DFT results

| Crystal | Symmetry | System | Functional | Remark | Result | experiment |
|---|---|---|---|---|---|---|
| ZrPd₆Zn | P4/mmm, no. 123 | - | r2SCAN | - | atomic volume 15 Å³/atom | - |
| cesium sodium lanthanum chloride | C2/m, no. 12 | - | r²SCAN+rVV10 | - | Na–Cl nearest-neighbor distance 2.71 angstrom; La–Cl nearest-neighbor distance 2.76 angstrom; Cs–Cl nearest-neighbor distance 3.53 angstrom | - |
| K2NaTaTe4 | I-42m | - | r²SCAN+rVV10 | - | electron band mass 0.91 m₀ | - |
| TmMg(110) [Pm3̄m] on a mercury polonide (110) [Fm3̄m] substrate | - | - | r²SCAN+rVV10 | - | separation work 2.39 J/m2; shortest distance across the interface 2.92 angstrom | - |
| ordered Cd₀.₅Hg₀.₅Te | R3m, no. 160 | - | PBEsol | - | softest optical mode frequency at q = 0 (negative if unstable) 19.16 1/cm | - |
| patronite vanadium tetrasulfide | - | temp. 600 K | r²SCAN+rVV10 | - | lattice thermal conductivity along the a axis 6.5 W/m·K; lattice thermal conductivity along [010] 0.58 W/m·K; phonon thermal conductivity parallel to c 0.91 W/m·K | - |
| WZ indium arsenide | - | - | GFN1-xTB (tight binding) | - | Hill shear modulus 14.67 GPa; aggregate Young's modulus Y (VRH) 40.30 GPa; elastic stiffness c11 73.52 GPa; elastic stiffness c12 44.45 GPa; elastic stiffness c13 37.86 GPa; elastic stiffness c33 90.90 GPa | InAs (F-43m): Young's modulus 74 GPa; InAs (zincblende, F-43m): shear modulus 31.4 GPa (isotropic polycrystal average) |
| ordered CdS₀.₂₅Se₀.₂₅Te₀.₅ | R3m, no. 160 | +1% isotropic strain within the (0001) plane | Stillinger-Weber (force field) | - | softest optical mode frequency at q = 0 (negative if unstable) 41.79 1/cm | - |
| SrLa₃In₂ | Pmm2, no. 25 | - | r2SCAN | - | bulk modulus K 38 GPa | - |
| junction between In₀.₄₃₇₅Ga₀.₅₆₂₅As and InAs₀.₁₈₇₅P₀.₈₁₂₅, (001) orientation, at the in-plane lattice constant of InP | - | - | HSE06+SOC | - | ΔEc (InAs₀.₁₈₇₅P₀.₈₁₂₅ relative to In₀.₄₃₇₅Ga₀.₅₆₂₅As) 0.208 eV; ΔEv (In₀.₄₃₇₅Ga₀.₅₆₂₅As relative to InAs₀.₁₈₇₅P₀.₈₁₂₅) 0.331 eV; calculated Eg(In₀.₄₃₇₅Ga₀.₅₆₂₅As) 0.627 eV; calculated Eg(InAs₀.₁₈₇₅P₀.₈₁₂₅) 1.166 eV | - |
| crystalline TiZrN2 on amorphous ZrO2 | - | - | r2SCAN | a learned potential made the glass | metal work function after separation from the dielectric 2.534 eV; unrelaxed W_sep 2.209 J/m2 | - |
| La₃Fe₄Sn₁₃ | Pm3̄n, no. 223 | double counting: fixed, bands: pbesol, kelvin: 600 | PBEsol+DMFT at 600 K with a fixed double counting | - | magnetic-ion character at the poorer band edge in DMFT, set to 0 if gapless or if a wide band determines the gap 0.00 % | - |